DFT results

With LDA, we obtain for rock salt GeSe [Fm-3m, cubic] a unit cell volume (8 atoms) of 168.3 Å³.

With LDA, we obtain for zinc blende ZnTe a unit cell volume of 213.1 Å³, a number of atoms in the cell of 8 and a volume per atom of 26.64 Å³.